Y3SiN2 [No. 194] was studied in DFT (PBEsol), where its magnetic moment equals 0.00 μB/formula unit.

Tl2O5C [No. 42] was studied in r2SCAN+rVV10, where its magnetic moment equals 0.00 μB per formula unit.

BAsO3 [No. 161] was studied in HSE06 hybrid DFT, where its total spin moment equals 0.00 μB per formula unit.

Within optB88-vdW, Bi2Fe [No. 58] is found to have a total magnetic moment per formula unit of 1.78 μB.